Compound, Space group, Method, Result
Hf1 Pd2 Pt1, P4/mmm, DFT-r2SCAN, energy above hull 0.0 meV/atom; cohesive energy 6.04 eV/atom; states at Fermi level 0.11 per eV per atom; unenhanced Sommerfeld coefficient 1.00 mJ/(mol K²); density 15.34 g/cm³; formation energy with spin-orbit coupling -0.974 eV/atom
Gd2 O4 Sr1, Pnma, DFT-r2SCAN, density at 300 K 7.21 g/cm³; static bulk modulus 101 GPa; bulk modulus at 0 K 101 GPa; bulk modulus at 300 K 101 GPa; heat capacity at constant pressure at 300 K 152.6 J/(mol K); specific heat at 300 K 0.327 J/(g K)
Pd3 Sb8 Zn1, R-3, DFT-r2SCAN, energy above hull 64 meV/atom; cohesive energy 3.06 eV/atom; states at Fermi level 0.48 per eV per atom; unenhanced Sommerfeld coefficient 13.7 mJ/(mol K²); density 7.96 g/cm³; formation energy with spin-orbit coupling -0.217 eV/atom
Sn4P3, R-3m, DFT-r2SCAN, isochoric heat capacity (50 K) 66.5 J/(mol K); isochoric heat capacity (100 K) 120.4 J/(mol K); isochoric heat capacity (200 K) 156.8 J/(mol K); isochoric heat capacity (298 K) 165.9 J/(mol K); isochoric heat capacity (600 K) 172.2 J/(mol K); isochoric heat capacity (1000 K) 173.6 J/(mol K)